r2SCAN+U+rVV10 run on triclinic Cl8H2MoRb [P-1] finished: E above hull = 32 meV/atom, density ρ = 2.53 g/cm^3
DFT-r2SCAN run on trigonal AsGaO6Sn [P-31c], calculated at 600 K finished: median free path ℓ of the phonons that carry heat = 39 nm, median phonon group velocity (heat-carrying modes) = 3.9 km s⁻¹, thermal-conductivity-weighted median phonon lifetime = 9.0 ps
DFT-HSE06 run on orthorhombic CaLa2Zn [Immm], (0 0 1)-oriented surface, 18.4 Å thick finished: work function Φ = 2.5 eV
DFT-r2SCAN run on Ag2Au2Sn [P4/mbm] finished: real part of the dielectric function at 633 nm = -20, imaginary dielectric function ε2(633 nm) = 13
r2SCAN+U run on orthorhombic InNpO4 [Cmmm] finished: average net Bader charge per In atom = 2.03 e, average net Bader charge per Np atom = 2.74 e, average net Bader charge per O atom = -1.19 e
DFT-HSE06 run on rhombohedral Ag6F12Pd [R-3] finished: calculated band gap in one spin channel = 2.30 eV
WC run on LaAgCdP2 [P3m1], Mg substituting for Ag, 1 in 9 (remark: doubtful: it includes the strain energy of another functional's geometry) finished: substitutional energy = -0.6 eV
PET-OMAD-S (machine-learned potential) run on InAl5As3Bi3 [P3m1] finished: elastic constant C44 = 22.60 GPa, νH = 0.289, polycrystalline longitudinal sound velocity = 3.891 km s⁻¹, polycrystalline shear wave velocity = 2.119 km s⁻¹, ΘD (elastic) = 231.5 K
DFT-PBEsol run on tetragonal As2Ga4NSb [I-4] finished: min. optical phonon freq. at Γ (imag. as negative) = 73.00 cm⁻¹
DFT-HSE06 run on trigonal Cd2PbSe2Te [P3m1] finished: calculated direct gap Eg,dir = 1.134 eV
DFT-r2SCAN run on WPd5Au4 [P4/mmm] finished: average net Bader charge per W atom = 0.82 e, average net Bader charge per Pd atom = -0.09 e, average net Bader charge per Au atom = -0.10 e
DFT-r2SCAN run on trigonal F3Pd [P321], calculated at 300 K finished: median free path ℓ of the phonons that carry heat = 11 nm, median phonon group velocity (heat-carrying modes) = 2.1 km s⁻¹, thermal-conductivity-weighted median phonon lifetime = 4.5 ps